Within r2SCAN+rVV10, amorphous P15Si5Te50S30 (remark: a learned potential made the glass; the alloy has partly unmixed; this method failed its lab check; its conductivities tend to be low) is found to have an Allen–Feldman thermal conductivity κAF at T = 600 K of 0.143 W/(m K).
cubic Ir₂ZnS₄ [Fd3̄m] was studied in r2SCAN meta-GGA, where its thermal expansion contribution to the band gap temperature coefficient at 300 K equals -0.01 meV/K, its ΔEg from zero-point lattice expansion equals -2 meV and its thermal expansion contribution to the band gap renormalization at 300 K (including zero-point expansion) equals -4 meV.
rhombohedral ULa₃Cs₄Se₈ [R3̄m] was studied in r2SCAN+rVV10, where its average electron effective mass equals 0.60 mₑ.
orthorhombic B₂SO₆ [Ibam] was studied in r2SCAN meta-GGA, where its rms displacement of B along the a axis at 298 K equals 0.064 Å, its rms displacement u_rms of B along [010] at T = 298 K equals 0.081 Å, its square root of the c-axis mean-square displacement (MSD) of B at 298 K equals 0.093 Å, its rms displacement of S along the a axis at 298 K equals 0.069 Å, its rms displacement u_rms of S along [010] at T = 298 K equals 0.077 Å and its square root of the c-axis mean-square displacement (MSD) of S at 298 K equals 0.057 Å.
orthorhombic CuSm₂CsSe₄ [Cmcm] was studied in r2SCAN+rVV10, where its B/G ratio equals 1.84, its longitudinal elastic wave velocity (vl) equals 3.78 km s⁻¹, its transverse speed of sound equals 2.12 km s⁻¹, its Debye sound velocity vD equals 2.36 km s⁻¹, its θD equals 232 K and its κ_min equals 0.49 W/(m K).
tetragonal CoW₆Ta [P4/mmm] was studied in HSE12s, where its theoretical energy gap equals 0.00 eV.
Within r2SCAN+rVV10, monoclinic NbMn₂S₆ [C2/m] is found to have a G of 19.8 GPa, an elastic modulus of 51.0 GPa, a negative ratio of transverse to axial strain of 0.29, a theoretical density of 3.86 g cm⁻³, a B of 32.2 GPa and an A^U of 18.
Within r2SCAN meta-GGA, monoclinic Zn₁₁PtSr [C2/m] is found to have an average Sr Bader charge of 1.33 e, an average Pt Bader charge of -1.23 e and an average Zn Bader charge of -0.01 e.